First-principles data

| Formula | Space group | Method | Result |
|---|---|---|---|
| AuGaO2 | #194 | r2SCAN-L | unit cell volume 98.22 Å³; number of atoms in the cell 8; volume per atom 12.28 Å³ |
| AgOScSe | #129 | GGA-PBEsol | unit cell volume 129.1 Å³; number of formula units Z 2 |
| Ge2IrNiPd2 | #115 | MACE-MPA-0 (machine-learned potential) | unit cell volume (Z = 1) 89.77 Å³ |
| InO4Tc | #88 | r²SCAN | unit cell volume 390.0 Å³; number of atoms in the cell 24 |
| AgCo4Ru3 | #1 | GGA-PBEsol | unit cell volume (Z = 1) 98.85 Å³ |
| Bi2Ge2S5 | #8 | GGA-PBEsol | unit cell volume (Z = 2) 430.3 Å³ |
| Ge2HfSi2Ta3 | #6 | PET-MAD-S 1.6 (machine-learned potential) | unit cell volume (8 atoms) 128.7 Å³ |
| Al4LaTi2 | #139 | GGA-PBEsol | unit cell volume (Z = 2) 260.8 Å³; volume per atom 18.63 Å³ |
| I3TlV | #194 | r2SCAN+U+rVV10 | unit cell volume (10 atoms) 354.6 Å³ |
| S2SnSr | #166 | mBEEF | unit cell volume (hexagonal axes) 322.0 Å³; number of atoms in the cell 12 |
| Mn2Co2Al7 | C2/m | GGA-PBEsol | unit cell volume (Z = 2) 289.4 Å³ |
| LaCo2B2 | I4/mmm | r²SCAN | unit cell volume 131.9 Å³; number of atoms in the cell 10 |
| CsNaBeF4 | P63 | r²SCAN | unit cell volume (14 atoms) 249.1 Å³; volume per atom 17.79 Å³ |
| HfPd3Se6Te2 | #1 | GGA-PBEsol | unit cell volume (12 atoms) 259.6 Å³; volume per atom 21.64 Å³ |
| Mg3O4Zn | #221 | PET-OMat-S+D3(BJ) (machine-learned potential) | unit cell volume 76.03 Å³; number of formula units Z 1 |
| tetragonal scheelite BiO4V | - | r²SCAN | unit cell volume 304.8 Å³; number of formula units Z 4 |